Calculated properties

HfCa2O4 (#26) was studied in hybrid DFT (HSE06), where its calculated direct gap Eg^dir equals 5.96 eV. TaNpSrO6 (#163) was studied in hybrid DFT (HSE06), where its calculated direct gap Eg^dir equals 3.10 eV. Within hybrid DFT (HSE06), HfMgCa5O8 (#71) is found to have a calculated direct gap Eg^dir of 5.80 eV, a mass density of 4.25 g/cm^3 and an energy above the convex hull of competing phases of 64 meV per atom. Ba4OSe3 (#59) was studied in hybrid DFT (HSE06), where its calculated direct gap Eg^dir equals 2.83 eV, its mass density equals 4.98 g/cm^3 and its energy above the convex hull of competing phases equals 31 meV per atom. ReKF8 (#129) was studied in hybrid DFT (HSE06), where its calculated direct gap Eg^dir equals 3.68 eV, its calculated electronic band gap Eg with SOC included equals 3.63 eV and its calculated spin-orbit-corrected direct band-gap energy equals 3.67 eV. V3Sr2O8 (#12) was studied in hybrid DFT (HSE06), where its calculated direct gap Eg^dir equals 2.77 eV. Cs2Cr2UO15N2 (#2) was studied in DFT (r2SCAN), where its calculated direct gap Eg^dir equals 2.60 eV and its calculated electronic band gap Eg with SOC included equals 2.48 eV. Within hybrid DFT (HSE06), BiCu2InSe4 (I-42m) is found to have a calculated direct gap Eg^dir of 1.66 eV, a calculated electronic band gap Eg with SOC included of 0.81 eV and a calculated spin-orbit-corrected direct band-gap energy of 1.24 eV. Within hybrid DFT (HSE06), AgSrBr2Cl (#11) is found to have a calculated direct gap Eg^dir of 3.55 eV and a calculated electronic band gap Eg with SOC included of 3.53 eV. Hg3MgTe4 (#215) was studied in hybrid DFT (HSE06), where its calculated direct gap Eg^dir equals 0.77 eV, its calculated electronic band gap Eg with SOC included equals 0.47 eV and its calculated spin-orbit-corrected direct band-gap energy equals 0.47 eV. Within hybrid DFT (HSE06), Pb6B10O21 (P-1) is found to have a calculated direct gap Eg^dir of 4.81 eV, a calculated electronic band gap Eg with SOC included of 4.14 eV and a calculated spin-orbit-corrected direct band-gap energy of 4.59 eV. TiGeO4 (#109) was studied in hybrid DFT (HSE06), where its calculated direct gap Eg^dir equals 3.20 eV, its calculated electronic band gap Eg with SOC included equals 3.20 eV, its mass density equals 5.21 g/cm^3 and its energy above the convex hull of competing phases equals 58 meV per atom. Bi2OSe2 (Ibam) was studied in DFT (r2SCAN), where its calculated direct gap Eg^dir equals 1.35 eV and its calculated electronic band gap Eg with SOC included equals 0.87 eV. Al3Tl5Se8 (#111) was studied in hybrid DFT (HSE06), where its calculated direct gap Eg^dir equals 1.07 eV and its calculated electronic band gap Eg with SOC included equals 0.87 eV. Within r2SCAN+rVV10, C10H10Cl2N2Pd (#15) is found to have a calculated direct gap Eg^dir of 2.65 eV. Nb2ThCaO8 (#5) was studied in hybrid DFT (HSE06), where its calculated direct gap Eg^dir equals 5.49 eV.